DFT results

Formula & Space group & Case & Method & Result \\
\hline
CaBi$_{2}$F$_{12}$ & P$\bar{1}$, triclinic & conduction electrons & HSE06 + spin-orbit coupling & highest power factor over relaxation time (300 K) 4.1 ×10¹⁰ W/(m K² s); highest power factor over relaxation time (600 K) 9.5 ×10¹⁰ W/(m K² s); highest power factor over relaxation time (900 K) 13 ×10¹⁰ W/(m K² s) \\
Te$_{2}$Se & P6$_{3}$mc, hexagonal & conduction electrons & HSE06 + spin-orbit coupling & highest power factor over relaxation time (600 K) 19 ×10¹⁰ W/(m K² s); highest power factor over relaxation time (900 K) 31 ×10¹⁰ W/(m K² s) \\
Y3Si6N11 & P4bm & holes & HSE06 + spin-orbit coupling & highest power factor over relaxation time (300 K) 6.7 ×10¹⁰ W/(m K² s); highest power factor over relaxation time (600 K) 14 ×10¹⁰ W/(m K² s); highest power factor over relaxation time (900 K) 18 ×10¹⁰ W/(m K² s) \\
cesium lead fluoride & R3c, rhombohedral & conduction electrons & HSE06 + spin-orbit coupling & highest power factor over relaxation time (300 K) 3.3 ×10¹⁰ W/(m K² s); highest power factor over relaxation time (600 K) 8.1 ×10¹⁰ W/(m K² s); highest power factor over relaxation time (900 K) 14 ×10¹⁰ W/(m K² s) \\